{"formula": "BeIrSr", "sg": "P4/nmm", "xc": "vdW-DF3-opt2", "unit-cell volume [Å³]": 144.3, "number of formula units Z": 2, "volume per atom [Å³]": 24.05}
{"formula": "NbHf7Si8", "sg": "Pmmm", "xc": "DFT-r2SCAN", "conventional cell volume [Å³]": 276.8, "number of formula units Z": 1}
{"formula": "Ag4Cu4Rh", "sg": "I4/mmm", "xc": "MACE-MPA-0 (machine-learned potential)", "conventional cell volume (18 atoms) [Å³]": 270.1}
{"formula": "Mg4CoPt3Sb4", "sg": "P-43m", "xc": "r²SCAN-L", "cell volume (Z = 1) [Å³]": 242.9}
{"formula": "LaTaCuSi", "sg": "Pmma", "xc": "DFT-r2SCAN", "unit cell volume [Å³]": 326.4, "number of atoms in the cell": 16}
{"formula": "CuHfZr", "sg": "I4mm", "xc": "DFT-r2SCAN", "volume of the conventional unit cell (6 atoms) [Å³]": 113.6}
{"formula": "Cl6KNaTh", "sg": "P-31c", "xc": "r²SCAN+rVV10", "volume of the unit cell [Å³]": 565.6, "number of atoms in the cell": 18}
{"formula": "O6Se2Zr", "sg": "P-3m1", "xc": "SevenNet-l3i5+D3(BJ) (machine-learned potential)", "unit cell volume (Z = 1) [Å³]": 149.1}
{"formula": "AsB2Hf3Re3", "sg": "P-6", "xc": "DFT-r2SCAN", "conventional cell volume [Å³]": 128.7, "number of formula units Z": 1}
{"formula": "O4SiTl4", "sg": "I-4", "xc": "DFT-r2SCAN", "unit cell volume (18 atoms) [Å³]": 399.8}
{"formula": "H6Li2MnO6", "sg": "P31c", "xc": "r²SCAN+rVV10", "volume of the unit cell [Å³]": 209.4, "number of atoms in the cell": 30}
{"formula": "Al4CuEu2Pt", "sg": "Pm", "xc": "SevenNet-l3i5 (machine-learned potential)", "unit cell volume (Z = 1) [Å³]": 165.3}
{"formula": "rock-salt ThC", "sg": "Fm-3m", "xc": "DFT-HSE06", "volume of the conventional unit cell (Z = 4) [Å³]": 153.8}
{"formula": "LiScSeS", "sg": "P3m1", "xc": "DFT-r2SCAN", "volume of the unit cell (Z = 1) [Å³]": 84.16}
{"formula": "Mg3N2", "sg": "Ia-3", "xc": "HSE06+D3", "unit cell volume [Å³]": 938.4, "number of formula units Z": 16}
{"formula": "MgS3Sn", "sg": "R3m", "xc": "vdW-DF-C09", "unit-cell volume (hexagonal axes, Z = 3) [Å³]": 312.1}
{"formula": "ScTi2V", "sg": "Pmm2", "xc": "DFT-PBE", "unit-cell volume (4 atoms) [Å³]": 71.12}
{"formula": "low-pressure BMg3N3", "xc": "r²SCAN+rVV10", "unit cell volume [Å³]": 171.6, "number of atoms in the cell": 14}
{"formula": "NbSb2Th2Zr", "sg": "P-4m2", "xc": "DFT-r2SCAN", "conventional cell volume [Å³]": 157.6, "number of formula units Z": 1}
{"formula": "Ca3Ga2O6", "sg": "P21/c", "xc": "DFT-HSE06", "volume of the unit cell [Å³]": 297.4, "number of formula units Z": 2}
{"formula": "WIr", "sg": "P4/nmm", "xc": "MS1", "volume of the unit cell [Å³]": 118.4, "number of atoms in the cell": 8, "volume per atom [Å³]": 14.80}
{"formula": "In2NTi6", "sg": "P-3m1", "xc": "DFT-r2SCAN", "unit-cell volume [Å³]": 146.1, "number of formula units Z": 1}
{"formula": "Na2O6SnTe", "sg": "P6322", "xc": "DFT-r2SCAN", "unit cell volume [Å³]": 267.4, "number of formula units Z": 2}
{"formula": "NdO4Pa", "sg": "R-3m", "xc": "DFT-r2SCAN", "unit cell volume (hexagonal axes) [Å³]": 247.7, "number of formula units Z": 3}